## Mo6S2Se6Th in R-3, #148
HSE06 results
calculated Eg (direct): 1.52 eV

## CeCs2HoSe4 in P-3m1, #164
r2SCAN+rVV10 results
remark: 4f levels left out
calculated Eg (direct): 0.74 eV